Crystal; Symmetry; Case; Theory; E_vac − E_CBM [eV]
Lu2Si2O7; C2/m; (010) surface, ending in Lu over 2 O, from the bulk band edges; r²SCAN; 0.50
(100) monoclinic CsHO4S surface; P2_1/c; top layer O, then H, from the bulk band edges; r²SCAN; 1.11
(0001) 1:2 ordered perovskite Ba3MgNb2O9 surface; -; top layer half a layer of Mg, then BaO3, from the bulk band edges; HSE06; 0.52
(20-1) brannerite-type MgO6V2 surface; -; top layer O, then V, from the bulk band edges; r²SCAN; 6.52
(110) monoclinic FLaMoO4 surface; C2/m; top layer half a layer of O, then half a layer of O and Mo, from the bulk band edges; HSE06; 4.14
(310) orthorhombic Cu2GaLaO7Sr2 surface; Ima2; top layer Ga, then O, from the bulk band edges; HSE06; 2.42
(11-20) trigonal F6GaInMn surface; P312; 10.9 Å film; HSE06; 2.42
(10-11) rhombohedral B6CaO18Sr6Zr surface; R-3; top layer Sr, then 2 O, from the bulk band edges; r²SCAN; -0.02
(111) orthorhombic InLa3Te6 surface; Cmc2_1; top layer La, then Te, from the bulk band edges; r2SCAN+rVV10; 3.94
(201) monoclinic Al4O7Zn surface; C2/c; top layer Al, then O, Al and 2 O, from the bulk band edges; HSE06; 2.55
C4H14MnN8O6; P-1; (121) surface, ending in O over H, from the bulk band edges; r2SCAN+rVV10; 4.82
(001) orthorhombic F10RbSc3 surface; Pmma; top layer half a layer of Sc, then Rb, from the bulk band edges; r²SCAN; 2.45